SrRh2Si9 (space group C2/c); r2SCAN; E<sub>hull</sub>: 50 meV atom⁻¹; crystal binding energy relative to isolated atoms: 4.92 eV/atom; calculated density: 4.42 g/cc
Zr<sub>3</sub>NbSe<sub>8</sub> (space group R-3m); r2SCAN+DMFT at 600 K with a fixed double counting, paramagnetic; calculated paramagnetic-phase band gap from dynamical mean-field theory: 0.0 eV; DMFT mass enhancement: 1.16; DMFT Sommerfeld coefficient C<sub>el</sub>/T per formula unit: 15.3 mJ/(mol K²); largest single-axis instantaneous local moment from dynamical mean-field theory: 1.67 μB; maximum single-axis long-lived local moment of the paramagnetic phase from DMFT: 0.34 μB
GdCoIn<sub>5</sub> (space group P4/mmm); r2SCAN; formation energy from the elements: -0.30 eV/atom
Nb<sub>2</sub>NiRuSn<sub>2</sub> (space group I-42d), n-type carriers; HSE06 + SOC; absolute Seebeck coefficient S(T = 900 K) at doping level N = 1e+18 cm⁻³: -150 uV/K; absolute Seebeck coefficient S(T = 900 K) at doping level N = 1e+19 cm⁻³: -354 uV/K; absolute Seebeck coefficient S(T = 900 K) at doping level N = 1e+20 cm⁻³: -256 uV/K; absolute Seebeck coefficient S(T = 900 K) at doping level N = 1e+21 cm⁻³: -100 uV/K
SrCa3Po4 (space group Pm-3m), +1.5% biaxial strain in the (110) plane, other dimensions held; r2SCAN; calculated VBM–CBM gap: 1.88 eV
GaTi3N2 (space group P63/mmc); r2SCAN; calculated VBM–CBM gap: 0.00 eV
Zr<sub>8</sub>N<sub>8</sub>HI<sub>8</sub> (space group Pmm2); r2SCAN+rVV10; volume: 23.6 Å³ per atom
Ba<sub>2</sub>Zn (space group I4/mmm); PBEsol; bulk modulus K: 16 GPa
Sn4BiSb (space group Pmmm); r2SCAN+rVV10; C11: 147 GPa; C12: 11.1 GPa; C13: 8.8 GPa; C22: 95.7 GPa; C23: 65.7 GPa; C33: 89.0 GPa
BaZnMnTe3 (space group Cmcm), at 300 K; r2SCAN+rVV10; κ-weighted median phonon group velocity for transport along the least conductive direction: 0.87 km/s; median phonon lifetime (heat-carrying modes, minimum-κ direction): 4.4 ps
CeNi<sub>5</sub>B<sub>2</sub> (space group Immm); r2SCAN; average Bader charge of Ce: 1.47 e; average Bader charge of Ni: -0.13 e; average Bader charge of B: -0.42 e
chalcopyrite magnesium germanium phosphide; HSE06; calculated min. direct gap: 2.07 eV; calculated fundamental gap including spin–orbit effects: 2.07 eV; vs measured: MgGeP2 (sphalerite, F-43m): band gap 2.0 eV
BaSrBi2O6 (space group P21); HSE06 + SOC; undoped thermopower at 600 K with ∇T along the direction of best electrical conduction: -355 uV/K; undoped thermopower at 900 K with ∇T along the direction of best electrical conduction: -260 uV/K; Seebeck coefficient S of the undoped material at 600 K along the axis of second-highest conductivity: -62 uV/K; Seebeck coefficient S of the undoped material at 900 K along the axis of second-highest conductivity: -65 uV/K; thermoelectric power of the undoped crystal along its least conducting principal axis at 600 K: -646 uV/K; thermoelectric power of the undoped crystal along its least conducting principal axis at 900 K: -378 uV/K
YScIn2 (space group P4/mmm); r2SCAN; volume: 24.4 Å³ per atom
Sr<sub>4</sub>GeTeI<sub>2</sub> (space group P2/m), -1.5% axial strain in the [100] direction; PET-OMAD-S (machine-learned potential); E<sub>strained</sub> − E<sub>unstrained</sub>: 0.920 meV atom⁻¹; stress along the uniaxial loading direction (positive for tension): -0.528 GPa
Mg<sub>2</sub>ZrPt (space group Cmcm); r2SCAN; plasma frequency: 3.51 eV; square root of the mean-square Fermi velocity: 4.14 ×10⁵ m/s; λ × ρ<sub>0</sub>: 17.6 ×10⁻¹⁶ Ω m²; smallest intraband plasma frequency: 3.23 eV; maximum Drude plasma frequency: 3.70 eV; figure of merit ρλ along the optimal transport axis: 15.8 ×10⁻¹⁶ Ω m²
AgScTe<sub>2</sub> (space group P-3m1); HSE06 + SOC; intrinsic Seebeck coefficient at room temperature with DOS scattering: 853 uV/K; intrinsic Seebeck coefficient at 600 K with DOS scattering: 434 uV/K; intrinsic Seebeck coefficient at 900 K with DOS scattering: 291 uV/K
Mg4ZnO5 (space group C2/m), (201) surface, ending in half a plane of Zn over O, from the bulk band edges; HSE06; E<sub>vac</sub> − E<sub>VBM</sub>: 5.99 eV
Ba<sub>4</sub>Nb<sub>2</sub>WO<sub>12</sub> (space group R3m); r2SCAN (remark: signs depend on the cell's orientation); ionic part of the EO coefficient r<sub>22</sub>: 3.13 pm/V; ionic part of the EO coefficient r<sub>33</sub>: 1.43 pm/V; ionic part of the EO coefficient r<sub>51</sub>: 1.68 pm/V; ionic part of the EO coefficient r<sub>13</sub>: 0.40 pm/V
AuZr<sub>2</sub>O<sub>2</sub> (space group I4/mmm); r2SCAN; plasma frequency: 4.12 eV; square root of the mean-square Fermi velocity: 4.80 ×10⁵ m/s; λ × ρ<sub>0</sub>: 14.6 ×10⁻¹⁶ Ω m²; smallest intraband plasma frequency: 2.54 eV; maximum Drude plasma frequency: 4.71 eV; figure of merit ρλ along the optimal transport axis: 11.4 ×10⁻¹⁶ Ω m²
FrTiBr<sub>3</sub> (space group C2/m); r2SCAN+U+rVV10; slope of E<sub>g</sub> versus pressure: -72.6 meV/GPa; calculated band-gap deformation potential dE_g/d ln V: 1.32 eV; calculated direct band gap deformation potential ∂E<sub>g</sub>,dir/∂ln V: 1.28 eV; slope of ln(magnetic moment) vs. ln(volume): 0.02; inverse volume compressibility: 18.2 GPa
Ru3Te8 (space group R-3), neutral Ru-on-Te antisite (3-fold site), 33-atom cell, Ru-rich; vdW-DF3-opt2 (remark: doubtful: it includes the strain energy of another functional's geometry); formation energy E<sub>f</sub>: 2.86 eV
CaGa<sub>2</sub>P<sub>2</sub> (space group P6<sub>3</sub>/mmc); a thermal average over PBEsol's bands (fitted to HSE06's); electron conductivity effective mass (HSE06): 0.313 m_0; hole transport effective mass m*<sub>σ</sub> from HSE06 bands: 0.206 m_0
Ce₃PuN₆ (space group P1̄); r2SCAN; average electron effective mass: 18.00 m_0